Q: What does PBEsol give for full-Heusler Ni2HfSn in Fm-3m?
A: The unit cell volume is 238.2 Å³ and the number of atoms in the cell is 16.